Simulation summary

- ordered SrAuP0.5As0.5 (space group P-6m2, hexagonal): DFT-PBEsol cell volume (6 atoms) 139.6 Å³
- CdCrPt2 (space group P4/mmm, tetragonal): DFT-r2SCAN cell volume 62.73 Å³, number of atoms in the cell 4, volume per atom 15.68 Å³
- Bi2LaLi3 (space group P-3m1, trigonal): DFT-HSE06 cell volume 145.4 Å³, number of atoms in the cell 6
- beta-brass (CuZn) (space group Pm-3m): RPBE cell volume (2 atoms) 26.62 Å³
- Ba4Pt (space group Pm-3m): SevenNet-0 (machine-learned potential) cell volume (5 atoms) 263.1 Å³
- AgAuGa2Se4 (space group I-4, tetragonal): DFT-HSE06 cell volume 397.9 Å³, number of formula units Z 2, volume per atom 24.87 Å³
- NbPbRh (space group F-43m, cubic): DFT-PBEsol cell volume 239.4 Å³, number of atoms in the cell 12
- CaI4Li2 (space group C2/m, monoclinic): rev-vdW-DF2 cell volume 502.2 Å³, number of formula units Z 2
- GeIn2Se2 (space group P-3m1, trigonal): r2SCAN+rVV10 cell volume 125.4 Å³, number of formula units Z 1
- ScMoSnN (space group P-3m1): DFT-r2SCAN cell volume 126.7 Å³, number of atoms in the cell 8
- ordered Ga0.5Al0.5As0.5Sb0.5 (space group P3m1, trigonal): DFT-PBE cell volume (4 atoms) 108.1 Å³
- Al2Br8Zn (space group C2/m, monoclinic): r2SCAN+rVV10 cell volume 661.1 Å³, number of atoms in the cell 22, volume per atom 30.05 Å³
- Br6Cs4Mg (space group R-3c, rhombohedral): DFT-r2SCAN cell volume (hexagonal axes, Z = 6) 2711 Å³
- InTi (space group P4/mmm, tetragonal): DFT-PBE cell volume 38.54 Å³, number of formula units Z 1
- RuNi2Al6 (space group P-3m1): LAK cell volume 142.4 Å³, number of atoms in the cell 9, volume per atom 15.82 Å³
- MgRh3Sr2Zn4 (space group P-4m2, tetragonal): DFT-r2SCAN cell volume (Z = 1) 195.3 Å³
- AgW7 (space group C2/m, monoclinic): DFT-r2SCAN cell volume (16 atoms) 256.4 Å³
- FrRbKH3 (space group C2/m): DFT-PBEsol cell volume (24 atoms) 639.4 Å³
- Ac2H4Se (space group R-3m): DFT-r2SCAN cell volume (hexagonal axes) 366.0 Å³, number of formula units Z 3
- cesium hexafluorouranate(V) (CsUF6) (space group R-3, rhombohedral): DFT-r2SCAN cell volume (hexagonal axes, 24 atoms) 462.2 Å³, volume per atom 19.26 Å³
- HfN3TiZr (space group P-3m1, trigonal): DFT-HSE06 cell volume 131.4 Å³, number of atoms in the cell 12
- INa5O6 (space group C2/m, monoclinic): DFT-r2SCAN cell volume 293.3 Å³, number of formula units Z 2
- Li2AgAl (space group F-43m): PET-OMAD-S (machine-learned potential) cell volume (16 atoms) 242.0 Å³
- InAlN2 (space group P3m1): PET-OMat-S (machine-learned potential) cell volume 159.1 Å³, number of formula units Z 3
- ordered Sr0.8Ca0.2O (space group I4/m, tetragonal): DFT-r2SCAN cell volume (20 atoms) 330.0 Å³
- Al2Ge3Sr2 (space group C2/m, monoclinic): DFT-r2SCAN cell volume 702.0 Å³, number of formula units Z 4
- Ga2Mn (space group P6/mmm, hexagonal): HISS cell volume 51.57 Å³, number of atoms in the cell 3
- wurtzite ZnO (space group P63mc): DFT-PBE cell volume 49.37 Å³, number of formula units Z 2
- Sr4PoS3 (space group Pm-3m): PET-MAD-S 1.6 (machine-learned potential) cell volume (Z = 1) 245.4 Å³
- Au4CaPt2 (space group I4/mmm, tetragonal): DFT-PBEsol cell volume 253.4 Å³, number of atoms in the cell 14, volume per atom 18.10 Å³
- strontium superoxide (SrO4) (space group P2/m, monoclinic): DFT-r2SCAN cell volume (Z = 1) 74.41 Å³, volume per atom 14.88 Å³
- BiBr3GaLa2 (space group P4/mmm, tetragonal): DFT-PBEsol cell volume 226.5 Å³, number of formula units Z 1